DFT results

Ta3NbGe2C2 (space group P3m1) was studied in DFT (r2SCAN), where its states at Fermi level with spin-orbit coupling equals 0.29 per eV per atom. Within DFT (r2SCAN), Ag₂Yb (space group I4/mmm) is found to have a states at Fermi level with spin-orbit coupling of 1.88 per eV per atom.